1. ordered TaSe0.25S2.75 (Pm), +1% biaxial strain in the (010) plane: r2SCAN+D3(BJ) largest Se–ligand distance in the first coordination shell 2.632 angstrom, (010) out-of-plane strain -0.238 %
2. Sn3Pb3Se2Te4 (C2/m), +3% biaxial strain in the (010) plane: r²SCAN largest Se–ligand distance in the first coordination shell 3.374 angstrom, (010) out-of-plane strain -1.475 %
3. NiSbSe4 (C2/m), at 2 GPa: r2SCAN+rVV10 largest Se–ligand distance in the first coordination shell 2.429 angstrom, volumetric strain -4.455 %